Computed values

| Formula | Symmetry | Theory | Average QTAIM charge of Ni [e] | Average QTAIM charge of Cu [e] | Average QTAIM charge of Al [e] |
|---|---|---|---|---|---|
| AlCuNi14 | Amm2, #38 | r²SCAN | -0.13 | -0.25 | 2.05 |